First-principles data

1. La₂TiIr₃P₄ [No. 115]: DFT-r2SCAN energy above hull 68 meV/atom, cohesive energy 5.96 eV/atom, states at Fermi level 0.25 per eV per atom, unenhanced Sommerfeld coefficient 5.8 mJ/(mol K²), density 9.71 g/cm³, formation energy with spin-orbit coupling -1.206 eV/atom
2. ZrMoC2 [R-3m]: DFT-r2SCAN energy above hull 103 meV/atom, cohesive energy 7.12 eV/atom, states at Fermi level 0.31 per eV per atom, unenhanced Sommerfeld coefficient 2.92 mJ/(mol K²), density 7.62 g/cm³
3. K₂PtPaO₆ [No. 225]: DFT-r2SCAN energy above hull 12 meV/atom, cohesive energy 5.25 eV/atom, states at Fermi level 0.45 per eV per atom, unenhanced Sommerfeld coefficient 10.7 mJ/(mol K²), density 7.09 g/cm³, formation energy with spin-orbit coupling -2.201 eV/atom
4. LaScGe [No. 129]: DFT-r2SCAN energy above hull 9 meV/atom, cohesive energy 4.77 eV/atom, states at Fermi level 0.59 per eV per atom, unenhanced Sommerfeld coefficient 4.20 mJ/(mol K²), density 5.47 g/cm³
5. TiNbFe2 [P4/mmm]: DFT-r2SCAN energy above hull 94 meV/atom, cohesive energy 5.18 eV/atom, states at Fermi level 0.84 per eV per atom, unenhanced Sommerfeld coefficient 7.96 mJ/(mol K²), density 7.46 g/cm³
6. Co2NiPdAl4 [R-3m]: DFT-r2SCAN energy above hull 35 meV/atom, cohesive energy 4.71 eV/atom, states at Fermi level 0.21 per eV per atom, unenhanced Sommerfeld coefficient 3.92 mJ/(mol K²), density 6.55 g/cm³
7. Pt6Cu5In [P2/m]: DFT-r2SCAN energy above hull 19 meV/atom, cohesive energy 4.91 eV/atom, states at Fermi level 0.41 per eV per atom, unenhanced Sommerfeld coefficient 11.6 mJ/(mol K²), density 15.71 g/cm³, formation energy with spin-orbit coupling -0.228 eV/atom
8. KSbO3-type La₃Ir₃O₁₁: DFT-r2SCAN energy above hull 0.0 meV/atom, cohesive energy 5.99 eV/atom, states at Fermi level 0.24 per eV per atom, unenhanced Sommerfeld coefficient 9.5 mJ/(mol K²), density 9.06 g/cm³, formation energy with spin-orbit coupling -2.232 eV/atom
9. La₆Ge₂BiSe₃ [No. 12]: r2SCAN+rVV10 energy above hull 29 meV/atom, cohesive energy 5.39 eV/atom, states at Fermi level 0.23 per eV per atom, unenhanced Sommerfeld coefficient 6.5 mJ/(mol K²), density 6.44 g/cm³, formation energy with spin-orbit coupling -1.714 eV/atom
10. Mn₃Co₂RuAs₃ [No. 38]: DFT-r2SCAN energy above hull 46 meV/atom, cohesive energy 4.09 eV/atom, states at Fermi level 0.48 per eV per atom, unenhanced Sommerfeld coefficient 10.17 mJ/(mol K²), density 8.19 g/cm³
11. BaSrPd2Zn2 [P-3m1]: DFT-r2SCAN energy above hull 0.0 meV/atom, cohesive energy 3.06 eV/atom, states at Fermi level 0.44 per eV per atom, unenhanced Sommerfeld coefficient 6.24 mJ/(mol K²), density 6.24 g/cm³
12. MnRh₅ [No. 65]: DFT-r2SCAN energy above hull 18 meV/atom, cohesive energy 5.22 eV/atom, states at Fermi level 1.02 per eV per atom, unenhanced Sommerfeld coefficient 14.40 mJ/(mol K²), density 11.47 g/cm³
13. La₄FeSn₈ [No. 25]: DFT-r2SCAN energy above hull 39 meV/atom, cohesive energy 4.21 eV/atom, states at Fermi level 0.40 per eV per atom, unenhanced Sommerfeld coefficient 12.3 mJ/(mol K²), density 7.01 g/cm³, formation energy with spin-orbit coupling -0.635 eV/atom
14. Ba3Ga2Si3 [Cmcm]: DFT-r2SCAN energy above hull 98 meV/atom, cohesive energy 3.68 eV/atom, states at Fermi level 0.49 per eV per atom, unenhanced Sommerfeld coefficient 9.12 mJ/(mol K²), density 4.75 g/cm³
15. Nb₄SbS₈ [No. 194]: DFT-r2SCAN energy above hull 0.0 meV/atom, cohesive energy 5.14 eV/atom, states at Fermi level 0.30 per eV per atom, unenhanced Sommerfeld coefficient 9.1 mJ/(mol K²), density 4.61 g/cm³, formation energy with spin-orbit coupling -1.142 eV/atom
16. Sc₄IrCl₄ [No. 15]: DFT-r2SCAN energy above hull 23 meV/atom, cohesive energy 4.93 eV/atom, states at Fermi level 0.41 per eV per atom, unenhanced Sommerfeld coefficient 8.64 mJ/(mol K²), density 4.32 g/cm³, formation energy with spin-orbit coupling -1.767 eV/atom
17. BaYS₂ [No. 166]: r2SCAN+rVV10 energy above hull 7 meV/atom, cohesive energy 5.55 eV/atom, states at Fermi level 0.36 per eV per atom, unenhanced Sommerfeld coefficient 3.44 mJ/(mol K²), density 4.71 g/cm³
18. Ba₂AgIn₇ [No. 115]: DFT-r2SCAN energy above hull 13 meV/atom, cohesive energy 2.85 eV/atom, states at Fermi level 0.31 per eV per atom, unenhanced Sommerfeld coefficient 7.2 mJ/(mol K²), density 6.71 g/cm³
19. LaYAg2Pb2 [P3m1]: DFT-r2SCAN energy above hull 2 meV/atom, cohesive energy 3.81 eV/atom, states at Fermi level 0.12 per eV per atom, unenhanced Sommerfeld coefficient 1.62 mJ/(mol K²), density 9.05 g/cm³, formation energy with spin-orbit coupling -0.579 eV/atom
20. ZrMnRh₂ [No. 225]: DFT-r2SCAN energy above hull 0.0 meV/atom, cohesive energy 5.72 eV/atom, states at Fermi level 0.29 per eV per atom, unenhanced Sommerfeld coefficient 2.72 mJ/(mol K²), density 9.20 g/cm³
21. Ni₅CuZn₄ [No. 123]: DFT-r2SCAN energy above hull 20 meV/atom, cohesive energy 3.49 eV/atom, states at Fermi level 0.44 per eV per atom, unenhanced Sommerfeld coefficient 10.4 mJ/(mol K²), density 8.99 g/cm³
22. Sc₄Co₇Ge₆ [No. 229]: DFT-r2SCAN energy above hull 0.0 meV/atom, cohesive energy 4.80 eV/atom, states at Fermi level 0.30 per eV per atom, unenhanced Sommerfeld coefficient 12.1 mJ/(mol K²), density 7.18 g/cm³
23. BaPd₄Si₁₂ [No. 204]: DFT-r2SCAN energy above hull 187 meV/atom, cohesive energy 4.54 eV/atom, states at Fermi level 0.50 per eV per atom, unenhanced Sommerfeld coefficient 20.1 mJ/(mol K²), density 4.97 g/cm³
24. SnSb₃Te₆ [No. 8]: r2SCAN+rVV10 energy above hull 3 meV/atom, cohesive energy 2.84 eV/atom, states at Fermi level 0.31 per eV per atom, unenhanced Sommerfeld coefficient 7.3 mJ/(mol K²), density 6.39 g/cm³, formation energy with spin-orbit coupling -0.147 eV/atom